| Compound | Symmetry | Case | Method | Remark | Mean electron effective mass [m_e] |
|---|---|---|---|---|---|
| BaMn2Sb2 | No. 139 | - | r²SCAN+rVV10 | - | 0.35 |
| C8H7BrO2 | No. 2 | -1% (001) biaxial strain | r²SCAN+D3(BJ) | doubtful | 6.17 |
| GdGe2MnO7 | No. 67 | - | r²SCAN+U | - | 11.00 |
| F9MgNi2Tl3 | No. 164 | - | r²SCAN+U | - | 1.80 |
| CsF6KPb | No. 156 | - | DFT (LDA) | - | 0.80 |
| C4H3F2N | No. 61 | - | r²SCAN+D3(BJ) | - | 0.66 |
| PdF2-type NiF2 | Pa-3 | - | r²SCAN+U | - | 11.00 |
| CuSbBO5 | C2/c | - | DFT-r2SCAN | - | 14.00 |
| Nb2NiOsSn2 | No. 122 | - | DFT-PBEsol | doubtful: the gap is so narrow that the bands may be inverted | 0.74 |
| As2C2F12N2Te4 | No. 14 | under 4 GPa | r²SCAN+D3(BJ) | - | 1.07 |
| NSnSr3 | No. 12 | - | r²SCAN+rVV10 | - | 0.29 |
| BiCaCoO5 | No. 14 | - | r²SCAN+U | - | 1.40 |